First-principles data

Calculations on Zr2WC3 (C2/m) with r2SCAN meta-GGA yield a unit cell volume of 286.6 Å³ and a number of formula units Z of 4.
With PET-OMAD-S (machine-learned potential), we obtain for La8Se (lanthanum selenide) (#189) a volume of the conventional unit cell of 292.3 Å³ and a number of atoms in the cell of 9.
Calculations on SrEu2Al6Ge6 (strontium europium aluminum germanide) (#162) with PET-OMat-S (machine-learned potential) yield a cell volume V of 341.9 Å³ and a number of atoms in the cell of 15.
Calculations on AlBN2 (#156) with DFT (PBEsol) yield a conventional cell volume of 98.26 Å³ and a number of atoms in the cell of 12.
Calculations on NaCaSb (sodium calcium antimonide) (#216) with r2SCAN meta-GGA yield a cell volume V of 398.9 Å³ and a number of atoms in the cell of 12.
Calculations on GeSb2Se4 (#160) with r2SCAN+rVV10 yield a unit cell volume (hexagonal axes, Z = 3) of 545.6 Å³ and a volume per atom of 25.98 Å³.
With DFT (PBE), we obtain for K2NaNb3Se9 (potassium sodium niobium selenide) (#156) a cell volume V of 416.3 Å³, a number of formula units Z of 1 and a volume per atom of 27.76 Å³.
With PBEsol+D3(BJ), we obtain for Cs2O8IBr (#119) a unit cell volume of 480.8 Å³, a number of formula units Z of 2 and a volume per atom of 20.03 Å³.
With r2SCAN+rVV10, we obtain for alpha-antimony(III) bromide a unit cell volume (Z = 4) of 535.7 Å³ and a volume per atom of 33.48 Å³.
Calculations on KFeF3 (potassium trifluoroferrate(II)) (#12) with r2SCAN meta-GGA yield a cell volume (40 atoms) of 570.4 Å³.
With r2SCAN meta-GGA, we obtain for Ti7MoN8 (titanium molybdenum nitride) (#215) a unit cell volume (64 atoms) of 611.8 Å³ and a volume per atom of 9.560 Å³.
Calculations on InHgBi2Sb2 (indium mercury bismuth antimonide) (#6) with SOGGA yield a unit-cell volume of 172.3 Å³, a number of atoms in the cell of 6 and a volume per atom of 28.71 Å³.
With r2SCAN meta-GGA, we obtain for intermetallic LuMn6Sn6 (#191) a unit cell volume (Z = 1) of 247.4 Å³.
Calculations on Sn5Ge3Si2 (Cm) with PET-MAD-S 1.6 (machine-learned potential) yield a unit cell volume of 565.0 Å³ and a number of formula units Z of 2.
With DFT (PBEsol), we obtain for ZnCN2 (zinc carbodiimide) (#12) (remark: doubtful: it relaxed to a cell whose proportions differ from the given one's by over 8%) a unit cell volume of 84.08 Å³, a number of atoms in the cell of 8 and a volume per atom of 10.51 Å³.
Calculations on intermetallic LaIr5 (#191) with DFT (PBEsol) yield a unit cell volume (Z = 1) of 104.9 Å³ and a volume per atom of 17.48 Å³.